Computed values

Crystal  Space group  Method  Remark  K0 [GPa]  lab value
A15 trichromium silicide  -  revPBE  -  238  -
LaAg2  P6/mmm  r2SCAN  -  59  -
Sc4TaCo5  P4/mmm  r2SCAN  -  118  -
Tl3CrSe4  I-43m  r2SCAN+rVV10  -  30  -
CaPd6Ag  P4/mmm  r2SCAN  -  131  -
Y3ScC2S2  P3m1  r2SCAN  -  115  -
Sc5GeSe5  C2/m  r2SCAN  -  73  -
LaRh2Sn  P63/mmc  r2SCAN  -  91  -
Ag2HgSiTe4  P-42m  r2SCAN+rVV10  -  46  -
inverse Heusler Fe2CoSi  -  r2SCAN  -  218  -
LaIr4Ge2  P42/mnm  r2SCAN  -  204  -
NbW2Mo  F-43m  r2SCAN  -  272  -
Pt5Ga3  Cmmm  r2SCAN  -  212  -
Cu2HgO4  P-1  r2SCAN  -  57  -
Ag (elemental silver)  -  BEEF-vdW  -  74  bulk modulus = 103.6 GPa (fcc, 298 K)
Pt8Cu  I4/mmm  PET-OMat-S (machine-learned potential)  -  229  -
BaSrPdPtH8  Cm  PBEsol  -  39  -
FeTeSe  P2/m  r2SCAN  -  48  -
Lu2HgO4  P-3m1  r2SCAN  -  131  -
cubic cadmium(II) fluoride  -  PBEsol  -  109  bulk modulus = 105.4 GPa (fluorite, 295 K, adiabatic, ultrasonic pulse)
Ca2(O2)F2  Cmce  r2SCAN  -  99  -
Fe12As5  R32  r2SCAN  -  122  -
helvite (Be3Mn4Si3O12S)  -  revPBE+D3  D3 may have made this false  115  bulk modulus = 111 GPa (helvite, single crystal, single-crystal compression)
CaPtCuAl5  Imm2  r2SCAN  -  93  -